BaAl₂O(BO₃)₂ (R32)
functional: DFT (r2SCAN)
isochoric specific heat capacity (298 K): 0.576 J/(g K)

olivine-type sodium tetrachlorozincate
functional: DFT (r2SCAN)
isochoric specific heat capacity (298 K): 0.653 J/(g K)

strontium selenate (Cmcm)
functional: DFT (r2SCAN)
isochoric specific heat capacity (298 K): 0.486 J/(g K)

SrCaZnP₂ (Cmc2₁)
functional: DFT (r2SCAN)
isochoric specific heat capacity (298 K): 0.455 J/(g K)

zinc dihydroxide (P2₁2₁2₁)
functional: DFT (r2SCAN)
isochoric specific heat capacity (298 K): 0.687 J/(g K)

ordered AlAs₀.₅P₀.₅ (I4̄2d)
functional: DFT (r2SCAN)
isochoric specific heat capacity (298 K): 0.530 J/(g K)

Zn2Mn(PO4)2 (P21/c)
functional: r2SCAN+U
isochoric specific heat capacity (298 K): 0.589 J/(g K)

ZnMoF6 (R-3)
functional: r2SCAN+U
isochoric specific heat capacity (298 K): 0.616 J/(g K)

BaYCuSe₃ (Cmcm)
functional: r2SCAN+rVV10
isochoric specific heat capacity (298 K): 0.274 J/(g K)

BaMoO₃(SeO₃) (P2₁/c)
functional: DFT (r2SCAN)
isochoric specific heat capacity (298 K): 0.417 J/(g K)

Na₂Zn₂O₃ (P4₃2₁2)
functional: DFT (r2SCAN)
isochoric specific heat capacity (298 K): 0.656 J/(g K)

Ag₃TaSe₂S₂ (Cmm2)
functional: r2SCAN+rVV10
isochoric specific heat capacity (298 K): 0.257 J/(g K)

Zn2MnO3 (Cc)
functional: r2SCAN+U
isochoric specific heat capacity (298 K): 0.516 J/(g K)

SrZrSi₂O₇ (P2₁/c)
functional: DFT (r2SCAN)
isochoric specific heat capacity (298 K): 0.540 J/(g K)

Cs3Ba2USe6 (C2/m)
functional: r2SCAN+rVV10
isochoric specific heat capacity (298 K): 0.211 J/(g K)

PdGeSeS₂ (C2/m)
functional: r2SCAN+rVV10
isochoric specific heat capacity (298 K): 0.349 J/(g K)